| crystal | space group | functional | volume-normalized absorption cross section of a small nanosphere in water (400–700 nm) [μm²/μm³] | volume-normalized absorption cross section of a small nanosphere in water (700–1350 nm) [μm²/μm³] |
|---|---|---|---|---|
| SrNb2Ir2 | I4/mmm | r2SCAN | 13 | 7.2 |
| Zr2CoAl3 | R-3m | r2SCAN | 15 | 5.1 |
| DyNiIn2 | Cmcm | r2SCAN | 15 | 5.2 |
| CrFeIr2 | Pmmm | r2SCAN | 7.9 | 2.6 |
| LaAgGa | Imm2 | r2SCAN | 19 | 4.7 |
| Li4NiCuGa2 | P-4m2 | r2SCAN | 32 | 2.8 |
| SrAgCl4 | Pmmn | r2SCAN+rVV10 | 12 | 17 |
| Y2MoRu5B2 | P4/mbm | r2SCAN | 8.9 | 3.8 |